Calculated properties

crystal	space group	case	experiment	theory	remark	result
orthorhombic SrCaZnSbP	Cmc21, no. 36	-	-	r2SCAN+rVV10	-	vibrational entropy (50 K) 24.0 J/(mol K); vibrational entropy (100 K) 69.5 J/(mol K); vibrational entropy (200 K) 139.5 J/(mol K); vibrational entropy (298 K) 185.5 J/(mol K); vibrational entropy (600 K) 270.5 J/(mol K); vibrational entropy (1000 K) 333.5 J/(mol K)
monoclinic La6Co2Sn	C2/m, no. 12	-	-	DFT-r2SCAN	-	energy above hull 79 meV/atom; cohesive energy 4.25 eV/atom; states at Fermi level 0.73 per eV per atom; unenhanced Sommerfeld coefficient 15.57 mJ/(mol K²); density 6.81 g/cm³; formation energy with spin-orbit coupling -0.216 eV/atom
a-W56Cu39P5	-	-	-	DFT-r2SCAN	a learned potential made the glass; some cells are partly ordered	states at Fermi level 0.54 per eV per atom; bare Sommerfeld coefficient 1.6 ×10⁻⁴ k_B/K per atom
Pt	-	-	standard entropy 10 cal/(mol K) (fcc)	r2SCAN, harmonic	-	vibrational entropy at 298 K by r2SCAN 41.5 J/(mol K); most imaginary phonon (negative, or 0 if there is none) by r2SCAN 0 cm⁻¹; mean phonon frequency by r2SCAN 117 cm⁻¹; zero-point energy by r2SCAN 21.7 meV per atom; top of the phonon spectrum by r2SCAN 192 cm⁻¹; lowest phonon among the waves that double the cell (negative if imaginary) by r2SCAN 93 cm⁻¹
tetragonal Ti4CN2	I4/mmm, no. 139	keeping the Hf4CN2 lattice	-	PBEsol+DMFT	-	electronic heat capacity coefficient γ 18.067 mJ/(mol K²)
monoclinic PtIrO4	P2/m, no. 10	-	-	DFT-r2SCAN	-	energy above hull 24 meV/atom; cohesive energy 4.79 eV/atom; states at Fermi level 0.25 per eV per atom; unenhanced Sommerfeld coefficient 3.54 mJ/(mol K²); density 11.65 g/cm³; formation energy with spin-orbit coupling -0.794 eV/atom
rhombohedral Co3Ni	R-3m, no. 166	-1.5% (0001) biaxial strain	-	PBEsol+DMFT	-	electronic heat capacity coefficient γ 51.68 mJ/(mol K²)
CaNiAgGe	P4/nmm	-	-	DFT-r2SCAN	-	energy above hull 103 meV/atom; cohesive energy 3.73 eV/atom; states at Fermi level 0.63 per eV per atom; unenhanced Sommerfeld coefficient 5.92 mJ/(mol K²); density 5.87 g/cm³
freboldite (CoSe)	-	-	-	DFT-r2SCAN	-	isochoric heat capacity (50 K) 15.0 J/(mol K); isochoric heat capacity (100 K) 34.0 J/(mol K); isochoric heat capacity (200 K) 45.0 J/(mol K); isochoric heat capacity (298 K) 47.6 J/(mol K); isochoric heat capacity (600 K) 49.2 J/(mol K); isochoric heat capacity (1000 K) 49.6 J/(mol K)
W2MoSi6	C222	-	-	DFT-r2SCAN	-	lowest optical phonon at the zone centre (negative if imaginary) 162.0 cm⁻¹; mean linear thermal expansion coefficient at 300 K 6.843 10⁻⁶/K; mean Grüneisen parameter at 300 K 1.807; heat capacity at constant pressure at 300 K 192.87 J/(mol K); entropy at 298.15 K 189.45 J/(mol K)
monoclinic Ti(AsO4)F	C2/c, no. 15	-	-	DFT-r2SCAN	-	vibrational entropy (50 K) 8.4 J/(mol K); vibrational entropy (100 K) 31.5 J/(mol K); vibrational entropy (200 K) 84.0 J/(mol K); vibrational entropy (298 K) 129.5 J/(mol K); vibrational entropy (600 K) 230.3 J/(mol K); vibrational entropy (1000 K) 314.3 J/(mol K)
monoclinic YCuZn	C2/m, no. 12	-	-	DFT-r2SCAN	-	energy above hull 6 meV/atom; cohesive energy 3.51 eV/atom; states at Fermi level 0.58 per eV per atom; unenhanced Sommerfeld coefficient 4.08 mJ/(mol K²); density 6.51 g/cm³
monoclinic Li2MgRh2O6	C2/m, no. 12	-	-	DFT-r2SCAN	-	energy above hull 62 meV/atom; cohesive energy 4.59 eV/atom; states at Fermi level 0.14 per eV per atom; unenhanced Sommerfeld coefficient 3.5 mJ/(mol K²); density 5.12 g/cm³
orthorhombic MgBi2	Cmcm, no. 63	-	-	r2SCAN+rVV10	-	energy above hull 133 meV/atom; cohesive energy 2.34 eV/atom; states at Fermi level 0.41 per eV per atom; unenhanced Sommerfeld coefficient 2.88 mJ/(mol K²); density 8.38 g/cm³; formation energy with spin-orbit coupling -0.025 eV/atom
cubic LiRu2Si	Fm-3m, no. 225	-	-	a learned potential, harmonic, at constant volume, without any electrons' part, on a structure that the potential relaxed and DFT didn't	-	harmonic heat capacity at 298 K by a learned potential 84.0 J/(mol K)
SrCa7Mg5	Imm2	-	-	DFT-r2SCAN	-	energy above hull 51 meV/atom; cohesive energy 1.94 eV/atom; states at Fermi level 0.83 per eV per atom; unenhanced Sommerfeld coefficient 25.5 mJ/(mol K²); density 1.77 g/cm³
ScMn6GaSn5	P-6m2	-	-	DFT-r2SCAN	-	energy above hull 9 meV/atom; cohesive energy 3.45 eV/atom; states at Fermi level 0.61 per eV per atom; unenhanced Sommerfeld coefficient 18.8 mJ/(mol K²); density 7.28 g/cm³; formation energy with spin-orbit coupling -0.176 eV/atom
orthorhombic VRh2Cu	Pmmn, no. 59	-	-	DFT-r2SCAN	-	energy above hull 0.0 meV/atom; cohesive energy 5.20 eV/atom; states at Fermi level 0.52 per eV per atom; unenhanced Sommerfeld coefficient 4.92 mJ/(mol K²); density 10.28 g/cm³
tetragonal CoGa3	P42/mnm, no. 136	-	Sommerfeld coefficient 2.5 mJ/(mol K²) (tetragonal)	DFT-r2SCAN	-	energy above hull 0.0 meV/atom; cohesive energy 3.50 eV/atom; states at Fermi level 0.20 per eV per atom; unenhanced Sommerfeld coefficient 1.88 mJ/(mol K²); density 7.28 g/cm³
tetragonal Ba2CaZn	P4/mmm, no. 123	-	-	DFT-r2SCAN	-	energy above hull 34 meV/atom; cohesive energy 2.00 eV/atom; states at Fermi level 1.08 per eV per atom; unenhanced Sommerfeld coefficient 10.16 mJ/(mol K²); density 3.61 g/cm³
orthorhombic Ag2NiSnS4	Fmm2, no. 42	-	-	PBEsol+DMFT	-	electronic heat capacity coefficient γ 27.144 mJ/(mol K²)
orthorhombic Ti2AgGa3	Imm2, no. 44	-	-	DFT-r2SCAN	-	energy above hull 124 meV/atom; cohesive energy 3.76 eV/atom; states at Fermi level 0.33 per eV per atom; unenhanced Sommerfeld coefficient 4.68 mJ/(mol K²); density 7.19 g/cm³
tetragonal ScRhFeCd	I-4m2, no. 119	-	-	PBEsol+DMFT	-	electronic heat capacity coefficient γ 82.60 mJ/(mol K²)
trigonal Y2NBrCl	P3m1, no. 156	-	-	r2SCAN+rVV10	-	energy above hull 2 meV/atom; cohesive energy 5.42 eV/atom; states at Fermi level 0.27 per eV per atom; unenhanced Sommerfeld coefficient 3.15 mJ/(mol K²); density 4.79 g/cm³